DFT results

Crystal; Space group; Case; Theory; Remark; Result
Ba3CaO9Pt2; C2/c; -; DFT-r2SCAN; -; local magnetic moment on Pt 0.32 μB
Ca2Pd5Si3; Ibam; -; DFT-r2SCAN; -; "unscreened free-electron (Drude) plasma energy 3.36 eV; lowest bare plasma energy over all polarisations 2.43 eV; lowest plasmon frequency 12.37 eV; plasmonic FOM (−Re ε/Im ε) at 633 nm 0.96; fraction of incident sunlight absorbed by an opaque specimen 34 %; VLT (10 nm film) 40 %"
Cd4Te3Se; P-43m; at 300 K; r²SCAN+rVV10; -; "50% thermal conductivity accumulation frequency 22 cm⁻¹; 90% thermal conductivity accumulation frequency 64 cm⁻¹"
CuO6Sc2Te; Pc; -; r²SCAN+rVV10; -; "ρ 5.34 g cm⁻³; energy above the lowest-energy combination of other phases 85 meV atom⁻¹; cohesion energy 5.62 eV per atom"
SSr3Te2; I4/mmm; v_{Te} center, at the defect's most favorable μ limit; r²SCAN+rVV10 with HSE06 band edges; further charges may be stable; "formation energy at the VBM for charge state +2 -2.59 eV; formation energy at the VBM for charge state +1 -1.67 eV; formation energy at the VBM for charge state 0 0.38 eV"
NVZr; P4/nmm; -; r²SCAN, from the optical spectrum; -; free-carrier plasma frequency ω_p 4.84 eV
AsIn6N5; Cm; neutral H_{i} center, 36-atom simulation cell, with respect to the elemental phases; DFT-HSE06; doubtful: it includes the strain energy of another functional's geometry; defect formation enthalpy ΔH_f 0.15 eV
InGaAs2(001) [zincblende (100)] on CrN(100); -; -; r²SCAN+rVV10; -; shortest nearest-neighbour distance across the interface 1.98 angstrom
Ba2O6SnW; R-3; (10-11) surface; DFT-r2SCAN; may be polar; specific surface energy 0.49 J m⁻²
F6MgRbTi; Imma; -; r²SCAN+U shifted to the HSE06 gap; -; "long-wavelength index of refraction 1.43; ε_∞ 2.05; n at 589 nm 1.44; long-wavelength birefringence 0.012; refractive-index anisotropy at 589 nm 0.011; Abbe number (ν_d) 74"
SeZn; -; N_{Se}–Cl_{Se} pair; DFT-r2SCAN; -; ΔE relative to the closest pair (lowest found, q = 0, d = 5.67 Å) 0.16 eV
BeVF4; Cmcm; -; r²SCAN+rVV10; -; average volume per atom 11.1 Å^3/atom
monoclinic HfO2; P2_1/c; Sc_{Hf}–S_{O} pair; DFT-r2SCAN; "S_O–Sc_Hf(+5) may not be converged; the host may rearrange around S_O(+6); S_O(+6) may not be converged; a level of S_O–Sc_Hf may be missing"; association energy for S_{O} (q = +6) + Sc_{Hf} (q = -1) ⇌ (S_{O}–Sc_{Hf}) (q = +5) (positive = bound) 1.99 eV
Au2Ho2In; P4/mbm; -; DFT-r2SCAN; -; "CIELAB lightness L* 78; a* (CIELAB colour) 12; CIELAB chroma C* 13"
C17H10ClF4N3; P-1; -; r²SCAN+rVV10; -; "mean Bader charge on carbon atoms 0.37 e; mean Bader charge on hydrogen atoms 0.06 e; mean Bader charge on nitrogen atoms -1.29 e; mean Bader charge on chlorine atoms -0.23 e; mean Bader charge on fluorine atoms -0.68 e"
Y2TiIr2; C2/c; -; DFT-r2SCAN; -; "density of states at the Fermi level with spin-orbit coupling 0.85 per eV per atom; E_coh with spin-orbit coupling 5.97 eV per atom"
B7FO13Zn3; R3c; -; DFT-r2SCAN; -; "phonon free energy F_ph(50 K) 115 meV atom⁻¹; phonon free energy F_ph(100 K) 115 meV atom⁻¹; phonon free energy F_ph(200 K) 110 meV atom⁻¹; phonon free energy F_ph(298 K) 101 meV atom⁻¹; phonon free energy F_ph(600 K) 46 meV atom⁻¹; phonon free energy F_ph(1000 K) -75 meV atom⁻¹"
ScAuGa; P63/mmc; -; DFT-HSE06; -; electronic DOS in a window of about ±0.4 eV centered on the Fermi energy 0.378 states/eV per atom
ScFe2GaC; Cmcm; -; DFT-r2SCAN; -; "⟨V_Bader⟩(Sc) 10.4 Å3; ⟨V_Bader⟩(Fe) 12.8 Å3; ⟨V_Bader⟩(Ga) 15.9 Å3; ⟨V_Bader⟩(C) 13.7 Å3"
Ga3La2SnZn4; P-4m2; -; DFT-r2SCAN; -; "5d orbital population per La atom (occupied states) 2.4; occupied La 5d band centre relative to E_F -2.38 eV; 4f orbital population per La atom (occupied states) 0.2; occupied La 4f band centre relative to E_F -1.52 eV; 3d orbital population per Zn atom (occupied states) 9.9; occupied Zn 3d band centre relative to E_F -7.66 eV"
Mg3Y3AuCu2; P31m; -; DFT (LDA); -; electronic DOS in a window of about ±0.4 eV centered on the Fermi energy 0.866 states/eV per atom
C12H16N2; P21/c; -; r²SCAN+rVV10 shifted to the HSE06 gap; -; "long-wavelength index of refraction 1.61; ε_∞ 2.60; n at 589 nm 1.63; long-wavelength birefringence 0.129; refractive-index anisotropy at 589 nm 0.137; Abbe number (ν_d) 60"
O7TaY3; Cmcm; p-type transport; HSE06 + SOC; -; "maximum PF/τ at room temperature 6.4 ×10¹⁰ W/(m K² s); maximum PF/τ at 600 K 18 ×10¹⁰ W/(m K² s); maximum PF/τ at 900 K 25 ×10¹⁰ W/(m K² s)"
Zr2Co3Al; P63/mmc; -; DFT-r2SCAN; -; "principal EFG component V_zz at the Zr site 4.73 ×10²¹ V/m²; quadrupole asymmetry parameter for zirconium 0.51; magnitude of C_Q(Zr) 20.1 MHz; maximum zirconium nuclear quadrupole resonance (NQR) frequency 5.77 MHz; principal EFG component V_zz at the Co site 2.45 ×10²¹ V/m²; quadrupole asymmetry parameter for cobalt 0.78"